Task: estimate the RPBE harmonic vibrations result for the Pt/Re/Ru(0001) surface (T = 200 °C).
Answer: C-O stretch of atop CO 2064 cm⁻¹